Computed values

PtRh4Nb5 (P4/mmm) by r2SCAN => width of the hyperbolic region 0.00 eV, mean imaginary dielectric constant ε₂ due to interband transitions at wavelengths of 800 to 2500 nm 30
Al4Se3S3 (Cm), -0.5% [001] uniaxial strain by optB86b-vdW => theoretical lowest direct band-gap energy E_dir 1.618 eV
Fe5SiO8 (P21/c) by r²SCAN+U => maximum local magnetic moment 3.88 Bohr magnetons, magnetization 0.00 T, E(lowest non-FM order) − E(FM) -111 meV per magnetic atom
Ir2ZrScCa (I-4m2) by r2SCAN => mean imaginary dielectric constant ε₂ due to interband transitions at wavelengths of 800 to 2500 nm 21
C6H16N2S4W (P-1) by r²SCAN+rVV10 shifted to the HSE06 gap => zero-frequency electronic refractive index 2.00, high-frequency dielectric constant 4.02, n at 589 nm 2.12, optical anisotropy Δn in the long-wavelength limit 0.041, 589 nm birefringence 0.066, Abbe number 10
C11b Ni2Ta by r2SCAN => shortest Ta–Ni bond length 2.58 angstrom
La4Pt2Au (I41/amd) by r2SCAN => theoretical VBM–CBM gap 0.00 eV
Ni3Mg2Si Laves phase by r2SCAN => maximum ρλ over the transport axes 26.8 ×10⁻¹⁶ Ω m²
W3Mo5 (P4/mmm), same cell size and shape as Ta5W3 by r2SCAN => theoretical VBM–CBM gap 0.00 eV
FeNi3Se4 (P-43m) by r2SCAN => reflectivity (450 nm) 34 %, reflectivity (550 nm) 35 %, reflectivity (633 nm) 53 %, reflectivity (650 nm) 53 %
Ag2SrO3 (Pmmn) by r2SCAN => average Bader charge of Ag 0.84 e, average Bader charge of Sr 1.61 e, average Bader charge of O -1.10 e
NaCl-type BaO, Na_{Ba} by r²SCAN with HSE06 band edges => transition level ε(0/-) measured from the VBM 0.37 eV, transition level ε(0/-) measured down from the CBM 2.95 eV